Simulation summary

Q: What does r2SCAN+SOC give for sodium thorium sulfide (Na$_4$ThS$_4$) (C2/m)?
A: The hole-band spin splitting is 0.00 meV, the VB spin-splitting coefficient α is 0.00 eV Å, the spin splitting of the conduction band is 0.00 meV and the CB spin-splitting coefficient α is 0.00 eV Å.

Q: What does r2SCAN+SOC give for Sn$_2$SeS (Pmn2$_1$)?
A: The hole-band spin splitting is 2 meV and the spin splitting of the conduction band is 7 meV.

Task: estimate the r2SCAN+SOC result for cesium gallium hydride (Cs$_2$GaH$_5$) (I4mm).
Answer: hole-band spin splitting 0.00 meV, spin splitting of the conduction band 0.00 meV and CB spin-splitting coefficient α 0.10 eV Å

Task: estimate the r2SCAN+SOC result for rubidium magnesium mercury chloride (Rb$_3$Mg$_2$HgCl$_9$) (P$\bar{3}$m1).
Answer: hole-band spin splitting 0.00 meV, VB spin-splitting coefficient α 0.00 eV Å, spin splitting of the conduction band 0.00 meV and CB spin-splitting coefficient α 0.00 eV Å

Q: What does r2SCAN+SOC give for lead zirconium sulfide (PbZrS$_3$) (Pnma)?
A: The hole-band spin splitting is 0.00 meV, the VB spin-splitting coefficient α is 0.00 eV Å, the spin splitting of the conduction band is 0.00 meV and the CB spin-splitting coefficient α is 0.00 eV Å.

Q: What does r2SCAN+SOC give for C7H5N3O (P21/c)?
A: The hole-band spin splitting is 0.00 meV, the VB spin-splitting coefficient α is 0.00 eV Å, the spin splitting of the conduction band is 0.00 meV and the CB spin-splitting coefficient α is 0.00 eV Å.

Task: estimate the r2SCAN+SOC result for SnSe5 (C2/m).
Answer: hole-band spin splitting 0.00 meV, VB spin-splitting coefficient α 0.00 eV Å, spin splitting of the conduction band 0.00 meV and CB spin-splitting coefficient α 0.00 eV Å